HgCd3S4 (space group Pmn21, orthorhombic) was studied in r2SCAN+rVV10, where its B/G equals 4.13, its longitudinal speed of sound equals 3.88 km/s, its transverse wave speed cT equals 1.66 km/s, its Debye-averaged speed of sound equals 1.88 km/s, its Debye temperature equals 191 K and its minimum lattice thermal conductivity equals 0.47 W/mK.